Computed values

[GGA-PBEsol] ordered CoGe0.25Si0.75 (R3): cell volume (hexagonal axes, 24 atoms) = 261.4 Å³
[r²SCAN+rVV10] Sn2Se3S (R-3m): cell volume (hexagonal axes) = 934.2 Å³, number of atoms in the cell = 36
[r²SCAN+D3(BJ)] BaCa2SrNb2O9 (P-3m1): cell volume = 232.8 Å³, number of formula units Z = 1
[SCAN+rVV10] Na2SnI4 (Cmmm): cell volume = 515.6 Å³, number of atoms in the cell = 14
[MACE-MPA-0 (machine-learned potential)] Nb6GeSb (Pm-3): cell volume (Z = 1) = 145.0 Å³, volume per atom = 18.12 Å³
[Stillinger-Weber (force field)] CdHg4Se5 (I-4): cell volume = 561.1 Å³, number of formula units Z = 2, volume per atom = 28.05 Å³
[GGA-PBE] Sn3SiGe4 (Cm): cell volume = 445.4 Å³, number of formula units Z = 2
[GGA-PBE] Pb2GeSiO8 (Cmm2): cell volume (24 atoms) = 283.1 Å³
[rev-vdW-DF2] VPt2Se6 (P-3m1): cell volume = 187.4 Å³, number of atoms in the cell = 9
[HSE06 hybrid DFT] Rb2Te5 (C2/m): cell volume = 567.5 Å³, number of formula units Z = 2, volume per atom = 40.53 Å³
[r2SCAN meta-GGA] MnP-type PtGe (Pnma): cell volume = 131.4 Å³, number of atoms in the cell = 8
[GGA-PBEsol] ZnSn2O5 (Cmcm): cell volume (Z = 4) = 420.2 Å³, volume per atom = 13.13 Å³